Calculated properties

r²SCAN run on tetragonal AlRa3O5 in I4/mcm finished: principal EFG component V_zz at the Al site = -1.15 ×10²¹ V/m², EFG asymmetry parameter η at the Al site = 0.00, absolute value of the nuclear quadrupole coupling constant of aluminum = 4.06 MHz, highest Al NQR frequency = 1.22 MHz
r²SCAN run on Cs2GeF4 in P21/m finished: principal EFG component V_zz at the Ge site = -19.9 ×10²¹ V/m², EFG asymmetry parameter η at the Ge site = 0.08, absolute value of the nuclear quadrupole coupling constant of germanium = 94.1 MHz, highest Ge NQR frequency = 15.7 MHz
r²SCAN run on orthorhombic In3AgSr in Cmcm finished: principal EFG component V_zz at the Sr site = 2.73 ×10²¹ V/m², EFG asymmetry parameter η at the Sr site = 0.02, absolute value of the nuclear quadrupole coupling constant of strontium = 20.1 MHz, highest Sr NQR frequency = 3.35 MHz, principal EFG component V_zz at the Ag site = -4.78 ×10²¹ V/m², EFG asymmetry parameter η at the Ag site = 0.29
r2SCAN+rVV10 run on Na3Sc2SbTe6 in C2/m finished: principal EFG component V_zz at the Sc site = 0.05 ×10²¹ V/m², EFG asymmetry parameter η at the Sc site = 0.57, absolute value of the nuclear quadrupole coupling constant of scandium = 0.266 MHz, highest Sc NQR frequency = 0.055 MHz, principal EFG component V_zz at the Sb site = -3.05 ×10²¹ V/m², EFG asymmetry parameter η at the Sb site = 0.02
r2SCAN+U run on orthorhombic MnZnGeO4 in Pnma finished: principal EFG component V_zz at the Zn site = 2.24 ×10²¹ V/m², EFG asymmetry parameter η at the Zn site = 0.73, absolute value of the nuclear quadrupole coupling constant of zinc = 6.62 MHz, highest Zn NQR frequency = 1.83 MHz, principal EFG component V_zz at the Mn site = 2.29 ×10²¹ V/m², EFG asymmetry parameter η at the Mn site = 0.44
r2SCAN+rVV10 run on orthorhombic PaLiCsS3 in Cmcm finished: principal EFG component V_zz at the Cs site = 7.04 ×10²¹ V/m², EFG asymmetry parameter η at the Cs site = 0.11, absolute value of the nuclear quadrupole coupling constant of cesium = 0.584 MHz, highest Cs NQR frequency = 0.125 MHz, principal EFG component V_zz at the Li site = 0.058 ×10²¹ V/m², EFG asymmetry parameter η at the Li site = 0.83
r²SCAN run on EuFeOSe in P4/nmm finished: principal EFG component V_zz at the Fe site = 0.68 ×10²¹ V/m², EFG asymmetry parameter η at the Fe site = 0.00, principal EFG component V_zz at the O site = 0.59 ×10²¹ V/m², EFG asymmetry parameter η at the O site = 0.00, absolute value of the nuclear quadrupole coupling constant of oxygen = 0.364 MHz, highest O NQR frequency = 0.109 MHz
r2SCAN+rVV10 run on tetragonal In2Hg5Se8 in I-4m2 finished: principal EFG component V_zz at the In site = -4.33 ×10²¹ V/m², EFG asymmetry parameter η at the In site = 0.12, absolute value of the nuclear quadrupole coupling constant of indium = 80.9 MHz, highest In NQR frequency = 13.5 MHz
r²SCAN run on tetragonal CuRhNiNb in I-4m2 finished: principal EFG component V_zz at the Nb site = -1.27 ×10²¹ V/m², EFG asymmetry parameter η at the Nb site = 0.00, absolute value of the nuclear quadrupole coupling constant of niobium = 9.84 MHz, highest Nb NQR frequency = 1.64 MHz, principal EFG component V_zz at the Ni site = 0.60 ×10²¹ V/m², EFG asymmetry parameter η at the Ni site = 0.00
r²SCAN run on Ti4ZnSiN2 in P-6m2 finished: principal EFG component V_zz at the Zn site = -9.26 ×10²¹ V/m², EFG asymmetry parameter η at the Zn site = 0.00, absolute value of the nuclear quadrupole coupling constant of zinc = 27.3 MHz, highest Zn NQR frequency = 8.20 MHz, principal EFG component V_zz at the Si site = -7.88 ×10²¹ V/m², EFG asymmetry parameter η at the Si site = 0.00
r²SCAN run on tetragonal AlRhZr4 in I422 finished: principal EFG component V_zz at the Zr site = -7.79 ×10²¹ V/m², EFG asymmetry parameter η at the Zr site = 0.74, absolute value of the nuclear quadrupole coupling constant of zirconium = 33.1 MHz, highest Zr NQR frequency = 9.16 MHz, principal EFG component V_zz at the Rh site = -5.55 ×10²¹ V/m², EFG asymmetry parameter η at the Rh site = 0.00
r²SCAN run on Ti5AgZn6 in Immm finished: principal EFG component V_zz at the Ag site = 4.88 ×10²¹ V/m², EFG asymmetry parameter η at the Ag site = 0.32